Computed values

Bi2Nb9O7 in I4mm, no. 107 was studied in r2SCAN, where its energy above competing phases equals 76 meV/atom and its states at Fermi level equals 0.39 per eV per atom. MnO4Pd in Fdd2, no. 43 was studied in r²SCAN+U, where its energy above competing phases equals 23 meV/atom. Be4Hf10HgSi8Ta2Te4 in C2/m, no. 12 was studied in r²SCAN+rVV10, where its energy above competing phases equals 55 meV/atom and its states at Fermi level equals 0.26 per eV per atom. HfIn2O5 in P2_1/c, no. 14 was studied in r2SCAN, where its energy above competing phases equals 67 meV/atom. Within r2SCAN, Ga2IrO6 in P2_12_12, no. 18 (remark: with spin-orbit coupling) is found to have an energy above competing phases of 111 meV/atom. Al2GeIn2Te4 in C2, no. 5 was studied in r²SCAN+rVV10, where its energy above competing phases equals -4 meV/atom. nitrosonium hexafluoroarsenate ((NO)(AsF6)) in Pa-3, no. 205 was studied in r²SCAN+rVV10, where its energy above competing phases equals -72 meV/atom. BiSb2AsO6 in P-1 was studied in r2SCAN, where its energy above competing phases equals 26 meV/atom. Within r2SCAN, Al17P18H3 in Cm is found to have an energy above competing phases of 23 meV/atom. Hf2N2Po in P63/mmc was studied in r2SCAN (remark: with spin-orbit coupling), where its energy above competing phases equals 87 meV/atom. In4LiSe5 in I4/m, no. 87 was studied in r2SCAN, where its energy above competing phases equals 102 meV/atom and its states at Fermi level equals 0.28 per eV per atom.